Simulation summary

| Compound | Symmetry | Theory | Doping-limit window width [eV] |
|---|---|---|---|
| mercury cadmium telluride Hg₃CdTe₄ | P4̄3m | derived from HSE06, and from the study of doping limits (r²SCAN, against HSE06's band edges) | 1.24 |
| zinc nickel oxide Zn₂NiO₄ | P4₁22 | derived from HSE06, and from the study of doping limits (r²SCAN, against HSE06's band edges) | 0.89 |